[r2SCANh] Sc2InS4 [Fd-3m]: volume of the unit cell = 1253 Å³, number of formula units Z = 8
[DFT-r2SCAN] HfTi2N [Cmc21]: unit-cell volume = 237.7 Å³, number of formula units Z = 4